DFT results

| Formula | Symmetry | Method | Remark | Result |
|---|---|---|---|---|
| SrNi2Al9 | P6/mmm | TM | - | cell volume V 206.1 Å³; number of atoms in the cell 12 |
| RbPb2Br5 | I4/mcm | hybrid DFT (HSE06) | - | cell volume V 1105 Å³; number of atoms in the cell 32 |
| SnHfV2S8 | P2/m | HSE06+D3(BJ) | doubtful: the cell isn't fully relaxed | cell volume V (Z = 1) 231.7 Å³ |
| LuYO3 | P21/m | hybrid DFT (HSE06) | - | cell volume V (Z = 2) 162.5 Å³ |
| BaTmFe2O5 | Pmma | r2SCAN+U | - | cell volume V 230.6 Å³; number of formula units Z 2 |
| CdSiP2 | I-42d | DFT (r2SCAN) | - | cell volume V 339.8 Å³; number of formula units Z 4 |
| Ge3Si | P-4m2 | GFN1-xTB (tight binding) | - | cell volume V 94.88 Å³; number of formula units Z 1 |
| dhcp Co | - | SevenNet-0 (machine-learned potential) | - | cell volume V 43.49 Å³; number of atoms in the cell 4 |
| In3GaAs3Bi | Cm | r2SCAN+D3(BJ) | - | cell volume V (16 atoms) 460.2 Å³ |
| Ta8SiC3 | P-3m1 | r2SCAN+SOC | - | cell volume V (Z = 1) 177.2 Å³; volume per atom 14.77 Å³ |
| LaIrSiP | P4/nmm | DFT (LDA) | - | cell volume V 152.4 Å³; number of atoms in the cell 8; volume per atom 19.06 Å³ |
| MnCo3Al4 | P4/mmm | MACE-MPA-0 (machine-learned potential) | - | cell volume V (Z = 1) 95.64 Å³ |
| Hf2Zr2Si3Ge | Pm | PET-MAD-S 1.6 (machine-learned potential) | - | cell volume V 140.5 Å³; number of formula units Z 1 |
| V2CrAl | P4/mmm | DFT (r2SCAN) | - | cell volume V (4 atoms) 55.28 Å³ |
| RbCaBrCl2 | P4mm | r2SCAN+rVV10 | - | cell volume V 161.4 Å³; number of atoms in the cell 5 |
| Mg5GaSn | P4/mmm | PET-OMAD-S (machine-learned potential) | - | cell volume V 153.5 Å³; number of atoms in the cell 7 |